Na [C2/m, no. 12]
functional: PET-OMAD-S (machine-learned potential)
total energy with respect to the body-centered cubic phase: -1.35 meV/atom